Simulation summary

compound  symmetry  system  method  remark  result
cesium rubidium hydride (Cs₃Rb₅H₈)  R3̄m  -  r2SCAN+rVV10 shifted to the HSE06 gap  -  static index of refraction (electronic only) 1.65; electronic contribution to the dielectric constant 2.73; 589 nm refractive index 1.71; birefringence Δn at long wavelengths 0.001; birefringence at 589 nm 0.001; V-number 16
rock-salt potassium fluoride  -  V_F migration, q = +1  RPA+ on r2SCAN's orbitals  -  energy barrier of the shortest elementary jump (3.76 Å) 0.73 eV
As₂Sc₃Se  Immm  -  r²SCAN  -  ρ_calc 4.92 g cm⁻³; E_compound − E_competing phases -3 meV per atom; cohesion energy 5.12 eV atom⁻¹; total DOS at the Fermi energy 0.30 per eV per atom
AlV4Te8  F-43m  -  r2SCAN+rVV10  -  first-neighbor distance r(Al–Te) 2.62 Å; first-neighbor distance r(V–Te) 2.67 Å
intermetallic Ca₂Cu₂Ga(100)  Immm  6.3 Å film  GGA-PBEsol  doubtful  DOS within ~0.2 eV of E_F 0.610 states/eV per atom
potassium cadmium cyanide (K₂Cd(CN)₄)  Fd3̄m  -  rev-vdW-DF2  -  formation enthalpy -0.08 eV atom⁻¹
Al₂S₅SeZn₃  R3  -  r²SCAN  -  CBM effective mass 0.24 m_e
CaAg6Au6  Immm  -  r²SCAN  -  ρλ product along the least favorable axis 15.4 ×10⁻¹⁶ Ω m²
C₂Ge₃Sn  P3m1  -  PET-MAD-S 1.6 (machine-learned potential)  -  lowest ω_opt(Γ) (< 0 if imaginary) 82.06 cm⁻¹
dibarium silicide (Ba₂Si)  Pnma  (101) facet, outermost layer BaSi, subsurface Ba, from the bulk band edges  HSE  -  surface ionization potential 2.34 eV
AgCa₂O₆Te  P1  -  r²SCAN  -  E(VB) − E(VB−1) in the spin channel of the valence-band maximum 0.25 eV
intermetallic SrGaSn  P6₃/mmc  -  the Boltzmann equation for a metal (r2SCAN, scaled by Ziman's formula, with PBEsol's spin-orbit correction)  -  phonon contribution to the electrical resistivity at 77 K (Ziman formula) 15.24 μΩ cm
sodium aluminum niobium oxide (Na₂AlNbO₅)  Ima2  -  r²SCAN  -  cell volume per atom 12.1 A^3/atom
gallium aluminum oxide (GaAl₇O₁₂)  R3̄  at 300 K  r²SCAN  -  κ_lat (a axis) 19 W/mK; κ_ph ∥ b 19 W/mK; κ_lat (c axis) 21 W/mK
intermetallic Lu₃Ru₂Hg  P4/mmm  -  r²SCAN  -  colour parameter L* 73; color coordinate a* 1; CIELAB b* 4; C* 4
indium gallium zinc oxide (InGaZnO₄)  P2/m  Sn_In-F_O associate, an ordered alloy  HSE  -  E_bind for Fermi level at the valence band maximum (positive means attraction) -0.55 eV; E_bind for Fermi level in the middle of the gap (positive means attraction) -0.55 eV; E_bind for Fermi level at the conduction band minimum (positive means attraction) -0.55 eV; E_bind for neutral pair from neutral constituents (positive means attraction) -0.55 eV
intermetallic SrCa₂Cu₆  P6/mmm  -  r²SCAN  -  hyperbolic spectral bandwidth Δ(ħω) 0.00 eV; average interband ε₂ between 800 and 2500 nm 17
SeTe₃Zn₄  P4̄3m  Te_Zn defect  r2SCAN+rVV10 with HSE06 band edges  -  (2+/+) defect level above the top of the valence band 0.28 eV; (2+/+) defect level below the bottom of the conduction band 1.80 eV; (+/0) defect level above the top of the valence band 0.47 eV; (+/0) defect level below the bottom of the conduction band 1.62 eV; (0/-) defect level above the top of the valence band 1.32 eV; (0/-) defect level below the bottom of the conduction band 0.76 eV
BaLa2In2Se7  Pbam  -  HSE  -  computed minimum direct band gap 1.54 eV; bandgap calculated with spin–orbit coupling (SOC) 1.48 eV
SnGe3S4  Pmmm  -  MACE-MPA-0 (machine-learned potential)  -  cell volume per atom 21.5 A^3/atom
Zr₆₇W₂₈Ir₅ metallic glass  -  -  r²SCAN  a learned potential made the glass; some cells are partly ordered; this method failed its lab check  κ_e + κ_L at 600 K 10.5 W/mK
Sb₂SiTe₄  R3̄m  atomically thin sheet, 2 layers  HSE  -  surface electron affinity 4.10 eV
intermetallic LaIn  Imma  -  r²SCAN  -  bulk resistivity at room temperature 28.6 μΩ cm
As₂In₃P(100)  Imm2  6.4 Å film  PET-MAD-S 1.6 (machine-learned potential)  -  surface formation energy 0.67 J m⁻²